Computed values

Q: What does r2SCAN+U give for a random alloy of GdFe0.25Ti0.75O3 (Pnma)?
A: The ⟨d_NN(Ti–O)⟩ is 2.03 Å and the ⟨d_NN(Fe–O)⟩ is 2.12 Å.

Q: What does r2SCAN give for a random alloy of Sr0.754Ca0.246O (Fm-3m)?
A: The ⟨d_NN(Ca–O)⟩ is 2.48 Å and the ⟨d_NN(Sr–O)⟩ is 2.56 Å.

Task: estimate the r2SCAN+rVV10 result for a random alloy of Ru0.133Hg0.867S (F-43m).
Answer: ⟨d_NN(Hg–S)⟩ 2.57 Å and ⟨d_NN(Ru–S)⟩ 2.24 Å

Task: estimate the r2SCAN result for a random alloy of CuGa0.25B0.75Se2 (I-42d).
Answer: ⟨d_NN(Ga–Se)⟩ 2.39 Å and ⟨d_NN(B–Se)⟩ 2.10 Å